When MnNi4Ga2Al (No. 166) is calculated with r²SCAN, the G is 60 GPa and the tensile modulus is 161 GPa.

We ran AM05 on In2BP3 (I-4m2) (remark: doubtful: the gap is so narrow that the bands may be inverted) and found that its directionally averaged hole effective mass (harmonic mean) is 0.149 m₀.

When BeZnSe2 (No. 8) is calculated with HSE12, the calculated widest gap in the density of states around EF is 3.825 eV and the calculated gap between the highest occupied and lowest unoccupied levels is 3.825 eV.

We ran HSE06 with spin–orbit coupling on free holes in ordered Mg0.5Hg0.5SnP2 (No. 82) and found that its peak thermoelectric power factor per relaxation time at 300 K is 13 ×10¹⁰ W/(m K² s), its peak thermoelectric power factor per relaxation time at 600 K is 42 ×10¹⁰ W/(m K² s) and its peak thermoelectric power factor per relaxation time at 900 K is 72 ×10¹⁰ W/(m K² s).